{"compound": "CdCl2", "space_group": "No. 137", "method": "LDA", "remark": "doubtful: it relaxed to a cell whose proportions differ from the given one's by over 8%", "volume of the unit cell [Å³]": 132.3, "number of atoms in the cell": 6}
{"compound": "AlBSF4", "space_group": "No. 42", "method": "r²SCAN+rVV10", "volume of the unit cell [Å³]": 1609, "number of formula units Z": 16, "volume per atom [Å³]": 14.37}
{"compound": "Ti3N", "space_group": "No. 167", "method": "r2SCAN", "volume of the unit cell (hexagonal axes, 24 atoms) [Å³]": 330.3, "volume per atom [Å³]": 13.76}
{"compound": "SnCdHg2Se4", "space_group": "No. 121", "method": "PET-MAD-S 1.6 (machine-learned potential)", "volume of the unit cell (16 atoms) [Å³]": 504.2, "volume per atom [Å³]": 31.51}